## Cd2HfTiO6 (space group R3)
SevenNet-l3i5 (machine-learned potential) results
volume of the conventional unit cell (hexagonal axes): 370.3 Å³
number of formula units Z: 3

## Bi3SbS2TeSe3 (space group Cm)
PET-MAD-S 1.6+D3(BJ) (machine-learned potential) results
conventional cell volume (20 atoms): 566.4 Å³